DFT results

[r2SCAN meta-GGA] Na3VO2S2 [Pbca]: distance between the nearest vanadium and oxygen atoms = 1.67 Å, distance between the nearest vanadium and sulfur atoms = 2.19 Å, distance between the nearest sodium and oxygen atoms = 2.24 Å
[r2SCAN+rVV10] K₂MnSb₂Se₆ [C2/m, no. 12]: distance between the nearest manganese and selenium atoms = 2.51 Å, distance between the nearest antimony and selenium atoms = 2.79 Å, distance between the nearest potassium and selenium atoms = 3.27 Å
[r2SCAN meta-GGA] LaScNi₄Ga₂ [P6̄m2, no. 187]: distance between the nearest nickel and gallium atoms = 2.43 Å, distance between the nearest scandium and nickel atoms = 2.52 Å, distance between the nearest lanthanum and nickel atoms = 2.97 Å
[r2SCAN+U] Ba₂AcNpO₆ [P2₁/c, no. 14]: distance between the nearest neptunium and oxygen atoms = 2.14 Å, distance between the nearest actinium and oxygen atoms = 2.49 Å, distance between the nearest barium and oxygen atoms = 2.65 Å
[r2SCAN meta-GGA] Ta₂VAu₂ [I4/mmm, no. 139]: distance between the nearest tantalum and vanadium atoms = 2.75 Å, distance between the nearest tantalum and gold atoms = 2.80 Å
[r2SCAN meta-GGA] MgAu₂Zn [P4/mmm, no. 123]: distance between the nearest gold and zinc atoms = 2.78 Å, distance between the nearest magnesium and gold atoms = 2.78 Å
[r2SCAN meta-GGA] Ti2PtCuGa2 [P-6m2]: distance between the nearest copper and gallium atoms = 2.47 Å, distance between the nearest platinum and gallium atoms = 2.47 Å, distance between nearest titanium atoms = 2.80 Å
[r2SCAN meta-GGA] Pd2InSb [P21/c]: distance between the nearest palladium and antimony atoms = 2.65 Å, distance between the nearest palladium and indium atoms = 2.69 Å